- CaB4O7 (Pmn21), Dy on Ca's site: r2SCAN with HSE06 band edges (remark: further charges may be stable) zero-phonon line for hole capture in charge state -2 7.67 eV, relaxation energy E_rel (hole capture, initial charge -2) 0.92 eV, avg. phonon energy (h⁺ capture at q = -2) 104 meV, E_em (radiative h⁺ capture, initial charge -2) 6.75 eV, emission bandwidth at room temperature for hole capture by a center of charge -2 0.74 eV
- SrBa₂Te₃ (Immm, no. 71): r2SCAN+rVV10 CBM effective mass 0.38 m₀
- Al₂Mg₂CaSe₆ (P1, no. 1): BLYP (remark: doubtful: the cell and its end members may not have kept one structure) excess enthalpy over a mechanical mixture of R3 Mg₃Al₂Se₆ and R3 Ca₃Al₂Se₆ 13.69 meV per atom
- Al₂In₂Sr (I4/mmm, no. 139): r2SCAN mean imaginary part of the interband dielectric function from 800 to 2500 nm 17
- La6AgIn5 (Cmmm): r2SCAN La 5d partial density of states at the Fermi level per eV per La atom 1.08, La 4f partial density of states at the Fermi level per eV per La atom 0.080, Ag 4d partial density of states at the Fermi level per eV per Ag atom 0.12, In 5s partial density of states at the Fermi level per eV per In atom 0.032, In 5p partial density of states at the Fermi level per eV per In atom 0.42
- IrFe₃Sc₂ (P6₃/mmc, no. 194): r2SCAN magnetic moment 1.1 μB/atom
- La₄SbAs₂P (P2/m, no. 10): r2SCAN+rVV10 bulk modulus B_0 69 GPa
- Cs2Li2CeSe4 (C2/m): r2SCAN+rVV10 calculated smallest valence-to-conduction band separation at the same k-point 0.93 eV